With optB88-vdW, we obtain for Pd5Ag (C2/m, monoclinic) a V/N of 16 Å³/atom.